DFT results

Formula	Symmetry	Theory	Remark	Result
CuAg$_2$	P4/nmm	DFT (r2SCAN)	-	unit cell volume 92.10 Å³; number of atoms in the cell 6
CdPbTeO$_6$	P312	PET-OMat-S (machine-learned potential)	-	unit cell volume (Z = 1) 123.2 Å³; volume per atom 13.69 Å³
anatase-type tin dioxide	I4$_1$/amd	DFT (PBE)	-	unit cell volume 169.6 Å³; number of atoms in the cell 12
LaPt2O4	I41/a	DFT (r2SCAN)	-	unit cell volume 368.5 Å³; number of atoms in the cell 28
LaYInGe	Amm2	DFT (r2SCAN)	-	unit cell volume 222.8 Å³; number of atoms in the cell 8
ZnCN2	R3m	DFT (r2SCAN)	-	unit cell volume (hexagonal axes, Z = 3) 146.9 Å³; volume per atom 12.24 Å³
C1b NiMnSb	-	DFT (r2SCAN)	-	unit cell volume 204.5 Å³; number of formula units Z 4
WNiPd$_4$	C2/c	DFT (r2SCAN)	-	unit cell volume 340.6 Å³; number of formula units Z 4; volume per atom 14.19 Å³
MgAg$_2$SnS$_4$	P$\bar{4}$2m	DFT (PBEsol)	-	unit cell volume 185.5 Å³; number of atoms in the cell 8
o-lithium borohydride	-	optB88-vdW	-	unit cell volume (Z = 4) 200.6 Å³
CdMgPF	P$\bar{6}$m2	PET-MAD-S 1.6 (machine-learned potential)	-	unit cell volume (4 atoms) 82.13 Å³; volume per atom 20.53 Å³
K2MnFeC6N6	Fm-3m	DFT (PBEsol)	-	unit cell volume (64 atoms) 964.2 Å³
CaZrN$_2$	P4/nmm	hybrid DFT (HSE06)	-	unit cell volume 127.8 Å³; number of formula units Z 2; volume per atom 15.98 Å³
Zr$_2$TiSn$_2$Se$_{10}$	P3m1	rev-vdW-DF2	-	unit cell volume 376.8 Å³; number of formula units Z 1
VWCN	R3m	DFT (r2SCAN)	-	unit cell volume (hexagonal axes, 12 atoms) 117.7 Å³; volume per atom 9.808 Å³
Lu6WO12	R-3	hybrid DFT (HSE06)	-	unit cell volume (hexagonal axes, Z = 3) 739.4 Å³; volume per atom 12.97 Å³
MgHg$_2$ZnTe$_4$	R3m	hybrid DFT (HSE06)	-	unit cell volume (hexagonal axes, 24 atoms) 799.6 Å³
Ge$_2$S$_2$SeTe	P3m1	DFT-LDA	-	unit cell volume 124.8 Å³; number of atoms in the cell 6
Cu2Si	Immm	DFT (PBEsol)	-	unit cell volume 71.13 Å³; number of atoms in the cell 6; volume per atom 11.86 Å³
W$_3$Re	Fm$\bar{3}$m	DFT (r2SCAN)	-	unit cell volume 249.9 Å³; number of atoms in the cell 16
Zr$_2$NBr$_2$	R$\bar{3}$m	r²SCAN+rVV10	-	unit cell volume (hexagonal axes, 15 atoms) 294.8 Å³; volume per atom 19.65 Å³
monoclinic La3SmAl2	P2_1/m	DFT (r2SCAN)	-	unit cell volume (12 atoms) 360.6 Å³; volume per atom 30.05 Å³
Fr4CsAgBi2	R-3m	r²SCAN+rVV10	-	unit cell volume (hexagonal axes, Z = 3) 1164 Å³; volume per atom 48.51 Å³
Ti$_3$WMo$_2$B$_4$	Amm2	DFT (r2SCAN)	-	unit cell volume 226.0 Å³; number of formula units Z 2
Sc$_4$Ni$_2$PtCu	R$\bar{3}$m	DFT (r2SCAN)	-	unit cell volume (hexagonal axes) 395.0 Å³; number of atoms in the cell 24; volume per atom 16.46 Å³
W$_8$CoNiSi$_2$	P422	SevenNet-0 (machine-learned potential)	-	unit cell volume 174.0 Å³; number of atoms in the cell 12
Rh$_2$Si	Pnma	RPBE	-	unit cell volume (12 atoms) 163.8 Å³; volume per atom 13.65 Å³
SnGe7	Pmm2	GFN1-xTB (tight binding)	-	unit cell volume 201.4 Å³; number of atoms in the cell 8; volume per atom 25.17 Å³
Li$_2$Mg$_{12}$ScInS$_{16}$	P4/mmm	DFT (r2SCAN)	-	unit cell volume (32 atoms) 569.0 Å³; volume per atom 17.78 Å³
HfVTi$_2$N$_4$	I4/mmm	DFT (r2SCAN)	not the ground state; doubtful	unit cell volume 158.4 Å³; number of atoms in the cell 16; volume per atom 9.901 Å³
AcAgOSe	P4/nmm	DFT-LDA	-	unit cell volume 158.7 Å³; number of atoms in the cell 8; volume per atom 19.84 Å³
SrBiO$_2$Cl	Cmcm	r²SCAN+rVV10	-	unit cell volume (Z = 4) 391.8 Å³; volume per atom 19.59 Å³